According to r2SCAN, La2Nb3Si4 in P21/c, monoclinic has a formation energy per atom of -0.70 eV per atom.